Computed values

Compound  Space group  Theory  Remark  Result
SrCuO6I  P-31m, #162  DFT-r2SCAN  doubtful  E − E(P312 ordering) 419.8 meV/atom
Zn2NI  Pbca, #61  r²SCAN+rVV10  -  net magnetization 0.00 Bohr magnetons per atom